First-principles data

LaPtSnSi in P21/m by DFT-r2SCAN => interband contribution to ε_2 at 0.5 eV 35, interband contribution to ε_2 at 0.75 eV 20, interband contribution to ε_2 at 1 eV 19, interband contribution to ε_2 at 1.25 eV 19, interband contribution to ε_2 at 1.5 eV 17, interband contribution to ε_2 at 2 eV 17
MoCr2B4 in Immm by DFT-r2SCAN => interband contribution to ε_2 at 0.5 eV 88, interband contribution to ε_2 at 0.75 eV 62, interband contribution to ε_2 at 1 eV 46, interband contribution to ε_2 at 1.25 eV 48, interband contribution to ε_2 at 1.5 eV 37, interband contribution to ε_2 at 2 eV 22
Ni2PdZn8 in C2/m by DFT-r2SCAN => interband contribution to ε_2 at 0.5 eV 82, interband contribution to ε_2 at 0.75 eV 47, interband contribution to ε_2 at 1 eV 28, interband contribution to ε_2 at 1.25 eV 20, interband contribution to ε_2 at 1.5 eV 15, interband contribution to ε_2 at 2 eV 17
ordered LaGe₁.₅Si₀.₅ in Imm2, no. 44 by DFT-r2SCAN => interband contribution to ε_2 at 3 eV 12, interband contribution to ε_2 at 5 eV 10
CuHg₂GaSe₄ in I4̄2m, no. 121 by r²SCAN+rVV10 => interband contribution to ε_2 at 0.5 eV 3.6, interband contribution to ε_2 at 0.75 eV 3.2, interband contribution to ε_2 at 1 eV 3.2, interband contribution to ε_2 at 1.25 eV 3.3, interband contribution to ε_2 at 1.5 eV 3.8, interband contribution to ε_2 at 2 eV 9.2
Nd₄MgRu in F4̄3m, no. 216 by DFT-r2SCAN => interband contribution to ε_2 at 3 eV 14, interband contribution to ε_2 at 5 eV 4.0
LaRh₂Zn₂ in I4/mmm, no. 139 by DFT-r2SCAN => interband contribution to ε_2 at 3 eV 13, interband contribution to ε_2 at 5 eV 7.5
CaCu₃Ir₄O₁₂ in Im3̄, no. 204 by DFT-r2SCAN => interband contribution to ε_2 at 0.5 eV 20, interband contribution to ε_2 at 0.75 eV 17, interband contribution to ε_2 at 1 eV 11, interband contribution to ε_2 at 1.25 eV 5.5, interband contribution to ε_2 at 2 eV 4.6
Rh₃AuZn₄ in Pmmm, no. 47 by DFT-r2SCAN => interband contribution to ε_2 at 0.5 eV 48, interband contribution to ε_2 at 0.75 eV 29, interband contribution to ε_2 at 1 eV 22, interband contribution to ε_2 at 1.25 eV 22, interband contribution to ε_2 at 1.5 eV 22, interband contribution to ε_2 at 2 eV 20
YPd2Al5 in Immm by DFT-r2SCAN => interband contribution to ε_2 at 0.5 eV 44, interband contribution to ε_2 at 0.75 eV 31, interband contribution to ε_2 at 1 eV 27, interband contribution to ε_2 at 1.25 eV 22, interband contribution to ε_2 at 1.5 eV 24, interband contribution to ε_2 at 2 eV 24
ordered Zr₀.₆Ti₀.₄ in C2/c, no. 15 by DFT-r2SCAN => interband contribution to ε_2 at 3 eV 17, interband contribution to ε_2 at 5 eV 7.7
SrAg2In6 in P4/mmm by DFT-r2SCAN => interband contribution to ε_2 at 0.5 eV 94, interband contribution to ε_2 at 0.75 eV 86, interband contribution to ε_2 at 1 eV 71, interband contribution to ε_2 at 1.25 eV 56, interband contribution to ε_2 at 1.5 eV 38, interband contribution to ε_2 at 2 eV 20
Ru₂NbAl in P4/mmm, no. 123 by DFT-r2SCAN => interband contribution to ε_2 at 0.5 eV 13, interband contribution to ε_2 at 0.75 eV 13, interband contribution to ε_2 at 1 eV 13, interband contribution to ε_2 at 1.25 eV 15, interband contribution to ε_2 at 1.5 eV 24, interband contribution to ε_2 at 2 eV 29
BaSr₂Ga₄ in Immm, no. 71 by DFT-r2SCAN => interband contribution to ε_2 at 3 eV 10, interband contribution to ε_2 at 5 eV 5.6
La3Pd4Ge2 in C2/m by DFT-r2SCAN => interband contribution to ε_2 at 3 eV 9.9, interband contribution to ε_2 at 5 eV 7.4
LaYS₂ in R3̄m, no. 166 by DFT-r2SCAN => interband contribution to ε_2 at 3 eV 1.6, interband contribution to ε_2 at 5 eV 4.0